{"formula": "LuScAlN3", "sg": "Imm2", "xc": "DFT (LDA)", "cell volume [Å³]": 129.2, "number of atoms in the cell": 12}
{"formula": "MoVGaC", "sg": "P-3m1", "xc": "PET-OMat-S (machine-learned potential)", "cell volume (8 atoms) [Å³]": 101.9}